| Crystal | Symmetry | Functional | Remark | Result |
|---|---|---|---|---|
| rhombohedral In4SSe3Te2 | R3m | HSE06+D3(BJ) | - | unit cell volume (hexagonal axes) 758.1 Å³; number of formula units Z 3; volume per atom 25.27 Å³ |
| triclinic PdCo2RbBr8 | P-1 | r2SCAN+U+rVV10 | - | unit-cell volume 344.0 Å³; number of atoms in the cell 12; volume per atom 28.67 Å³ |
| Ge2SSe3 | C2/m | rVV10 | - | unit cell volume (24 atoms) 551.4 Å³ |
| antifluorite Mg2Ge | - | r2SCAN | - | unit-cell volume (Z = 4) 256.6 Å³ |
| orthorhombic ZrSBr | Pmmn | rev-vdW-DF2 | - | unit cell volume 144.4 Å³; number of formula units Z 2 |
| orthorhombic InRu2Y2 | Immm | r2SCAN | - | cell volume 214.3 Å³; number of formula units Z 2 |
| tetragonal Os2Fe2LaSr2NaO12 | P4/mmm | r2SCAN+U | - | unit cell volume (20 atoms) 239.8 Å³ |
| monoclinic Y7LaO12 | C2/c | HSE06 | - | unit cell volume (Z = 4) 1218 Å³ |
| cubic CdNaCs2F6 | Fm-3m | HSE06 | - | unit-cell volume (40 atoms) 733.3 Å³ |
| InNiSn | F-43m | r2SCAN | - | unit cell volume (Z = 4) 235.2 Å³ |
| tetragonal FeSmSrO4 | I4mm | r2SCAN+U | - | cell volume 183.0 Å³; number of formula units Z 2 |
| tetragonal Ga3AgRh2 | P4/mmm | SevenNet-l3i5 (machine-learned potential) | doubtful: it relaxed to a cell whose proportions differ from the given one's by over 8% | volume of the unit cell 93.03 Å³; number of atoms in the cell 6 |
| monoclinic Cu5Ta | C2/m | r2SCAN | - | unit cell volume 152.4 Å³; number of formula units Z 2; volume per atom 12.70 Å³ |
| cubic Pd2TiMg3 | Fd-3m | r2SCAN | - | cell volume (Z = 16) 1722 Å³ |
| hexagonal InCu3AuNi | P-6m2 | PET-OMat-S (machine-learned potential) | - | unit-cell volume 86.71 Å³; number of formula units Z 1 |
| trigonal Mg2SSe | P3m1 | PBEsol | - | cell volume 97.05 Å³; number of formula units Z 1 |
| L12 Pd3Lu | - | revPBE+D3 | - | unit-cell volume 64.48 Å³; number of atoms in the cell 4 |
| cubic Sn2Cu | Fm-3m | HSE06 | - | unit cell volume (Z = 4) 269.2 Å³; volume per atom 22.43 Å³ |
| monoclinic InAl2B2As5 | Cm | HSE06 | - | unit cell volume 393.7 Å³; number of formula units Z 2 |
| tetragonal Ga4ZnCu3La2 | P-4m2 | r2SCAN | - | unit cell volume (10 atoms) 185.9 Å³ |
| Ag3SO4F | P-43m | r2SCAN | - | volume of the conventional unit cell 124.6 Å³; number of formula units Z 1 |
| Ba2GdInTe5 | Cmc21 | optB86b-vdW | - | cell volume V 1300 Å³; number of atoms in the cell 36; volume per atom 36.11 Å³ |
| monoclinic P2Se | P21/m | LDA | - | cell volume (Z = 2) 118.5 Å³; volume per atom 19.75 Å³ |
| TaO2Cl | Pnma | r2SCAN+rVV10 | - | volume of the conventional unit cell (Z = 4) 287.8 Å³ |